Calculated properties

Q: What does r2SCAN meta-GGA give for Sn₃Zn₄AgSr₂ (P4̄m2)?
A: The resistivity times mean free path along worst axis is 48.9 ×10⁻¹⁶ Ω m².

Q: What does r2SCAN+U give for spinel Mn₂ZnO₄?
A: The shear modulus is 64 GPa and the Young's modulus is 169 GPa.

Q: What does r2SCAN meta-GGA give for NbTi₄N₄ (I4/m)?
A: The states at the Fermi level per eV per atom of its element (Ti 3d) is 0.63, the states at the Fermi level per eV per atom of its element (Nb 4d) is 0.88 and the states at the Fermi level per eV per atom of its element (N 2p) is 0.085.

Q: What does r2SCAN meta-GGA give for Bi₂PbO₆ (P4₂/mnm)?
A: The mean interband ε2 from 800 to 2500 nm is 6.1.